Simulation summary

SnGeO4 (Cmmm), at 600 K
functional: r²SCAN
κL along a in a single 100 nm grain: 10 W m⁻¹ K⁻¹
phonon thermal conductivity in the b direction inside one 100 nm grain: 8.2 W m⁻¹ K⁻¹
lattice thermal conductivity κL of an individual 100 nm crystallite along the c axis: 13 W m⁻¹ K⁻¹

BaZnGeSe₄ (Ama2), at 300 kelvin
functional: r2SCAN+rVV10
κL along a in a single 100 nm grain: 0.87 W m⁻¹ K⁻¹
phonon thermal conductivity in the b direction inside one 100 nm grain: 1.2 W m⁻¹ K⁻¹
lattice thermal conductivity κL of an individual 100 nm crystallite along the c axis: 1.9 W m⁻¹ K⁻¹

Sr2BiGaS5 (Cmc21), at 300 K
functional: r2SCAN+rVV10
κL along a in a single 100 nm grain: 2.3 W m⁻¹ K⁻¹
phonon thermal conductivity in the b direction inside one 100 nm grain: 0.73 W m⁻¹ K⁻¹
lattice thermal conductivity κL of an individual 100 nm crystallite along the c axis: 0.83 W m⁻¹ K⁻¹

MgNi₂O₄ (I4₁/amd), at 600 kelvin
functional: r2SCAN+U
κL along a in a single 100 nm grain: 8.3 W m⁻¹ K⁻¹
phonon thermal conductivity in the b direction inside one 100 nm grain: 8.3 W m⁻¹ K⁻¹
lattice thermal conductivity κL of an individual 100 nm crystallite along the c axis: 5.1 W m⁻¹ K⁻¹